| Formula | Symmetry | Theory | Result |
|---|---|---|---|
| HfGeF₈ | Pmma, no. 51 | r2SCAN+rVV10 | unit-cell volume 233.0 Å³; number of atoms in the cell 20; volume per atom 11.65 Å³ |
| MgAuAs | P63mc | DFT-r2SCAN | unit-cell volume 133.9 Å³; number of atoms in the cell 6 |
| rock-salt KCl | Fm-3m | MACE-MPA-0+D3(BJ) (machine-learned potential) | unit-cell volume (8 atoms) 247.5 Å³; volume per atom 30.94 Å³ |
| AlSc₅N₆ | Pmmm, no. 47 | vdW-DF3-opt1 | unit-cell volume 129.5 Å³; number of atoms in the cell 12 |
| Ni₉PtFe₂ | Cmmm, no. 65 | DFT-PBEsol | unit-cell volume (Z = 2) 263.5 Å³; volume per atom 10.98 Å³ |
| MnNdSi | P4/nmm, no. 129 | DFT-r2SCAN | unit-cell volume 125.9 Å³; number of formula units Z 2 |
| SrWSiN4 | P1 | DFT-r2SCAN | unit-cell volume (Z = 4) 426.4 Å³ |
| Mn₃V₂Ti | P4/mmm, no. 123 | PET-OMat-S (machine-learned potential) | unit-cell volume 73.80 Å³; number of atoms in the cell 6 |